Computed values

cubic Cu2Te by DFT (PBE) => unit cell volume 235.4 Å³, number of formula units Z 4
Ba3Rh6ZnCd2 (C2/m) by PET-OMat-S (machine-learned potential) => cell volume (Z = 2) 621.1 Å³